At the r²SCAN level, tetragonal TiGeO$_{4}$ (I$\bar{4}$m2) (remark: without LO-TO splitting) shows a maximum zone-center phonon frequency (no LO-TO splitting) of 765 cm⁻¹.
At the r²SCAN+rVV10 level, orthorhombic SrLaAuTe$_{3}$ (Pnma) (remark: without LO-TO splitting) shows a maximum zone-center phonon frequency (no LO-TO splitting) of 160 cm⁻¹.
At the GGA-PBEsol level, orthorhombic Sr$_{2}$Al$_{3}$ (Fdd2) (remark: without LO-TO splitting) shows a maximum zone-center phonon frequency (no LO-TO splitting) of 324 cm⁻¹.
At the rVV10 level, Li2ZrF6 (P-31m) (remark: without LO-TO splitting) shows a maximum zone-center phonon frequency (no LO-TO splitting) of 561 cm⁻¹.